1. NaLi2BrI2 (I4/mmm): GGA-PBEsol direction-averaged optical dielectric constant 3.821, zero-frequency electronic refractive index (directional average) 1.955, Δn (n_e − n_o) -0.022
2. RbKNa2SeS (Imm2): EV93 direction-averaged optical dielectric constant 3.413, zero-frequency electronic refractive index (directional average) 1.847
3. BaTaNO2 (P4mm): GGA-PBEsol (remark: doubtful) direction-averaged optical dielectric constant 6.502, directionally averaged lattice thermal conductivity κ_L at 300 K 11.61 W/(m·K), 300 K lattice thermal conductivity (LTC) transverse to the c axis 13.24 W/(m·K), lattice thermal conductivity parallel to c (300 K) 8.356 W/(m·K), directionally averaged lattice thermal conductivity at 300 K without isotope scattering 11.66 W/(m·K), zero-frequency electronic refractive index (directional average) 2.550
4. K3RbPd2O4 (Cm): r²SCAN+D3(BJ) direction-averaged optical dielectric constant 4.082, zero-frequency electronic refractive index (directional average) 2.020
5. NaLi3Sr2S4 (Cm): r²SCAN direction-averaged optical dielectric constant 3.866, zero-frequency electronic refractive index (directional average) 1.966
6. Ca2MgCdO4 (Cmmm): r²SCAN+D3(BJ)-ATM direction-averaged optical dielectric constant 3.949, zero-frequency electronic refractive index (directional average) 1.987
7. Zn4SSe2Te (Pmm2): GGA-PBEsol (remark: doubtful) direction-averaged optical dielectric constant 7.630, zero-frequency electronic refractive index (directional average) 2.762
8. NaLuSb2O6 (R3): LDA direction-averaged optical dielectric constant 4.545, zero-frequency electronic refractive index (directional average) 2.132, Δn (n_e − n_o) 0.002